First-principles data

Formula	Symmetry	Method	Mean imaginary part of the interband dielectric function from 800 to 2500 nm
HfVInC	P63mc	r²SCAN	28